Calculated properties

Electrons as charge carriers in Th3P4-type Th3Sb4 was studied in HSE06 + SOC, where its largest ratio of power factor to scattering time at 300 K equals 3.9 ×10¹⁰ W/(m K² s), its largest ratio of power factor to scattering time at 600 K equals 14 ×10¹⁰ W/(m K² s) and its largest ratio of power factor to scattering time at 900 K equals 29 ×10¹⁰ W/(m K² s).

orthorhombic Pb3GeO8 (Immm, orthorhombic) was studied in Boltzmann equation in r2SCAN (remark: without scattering by electrons), where its lattice thermal conductivity anisotropy ratio κ_max/κ_min at 300 K (BTE, r2SCAN) equals 1.32, its lowest principal lattice thermal conductivity at 300 K from the phonon Boltzmann equation with r2SCAN force constants equals 5.34 W m-1 K-1 and its average κ_L (r2SCAN, 300 K) equals 6.15 W m-1 K-1.

rhombohedral Ag5HF4 (R-3m, rhombohedral) was studied in PBEsol, where its density of states within about 0.2 eV of the Fermi energy equals 0.083 states/eV per atom.

Within r2SCAN with HSE06 band edges, interstitial Ge in alpha-Ga4GeO8 (C2/m) (in the growth that favours it most) (remark: further charges may be stable) is found to have an energy of formation for net charge +4 with the electron chemical potential at the VBM of -8.43 eV, an energy of formation for net charge +2 with the electron chemical potential at the VBM of -3.87 eV and an energy of formation for net charge 0 with the electron chemical potential at the VBM of 3.81 eV.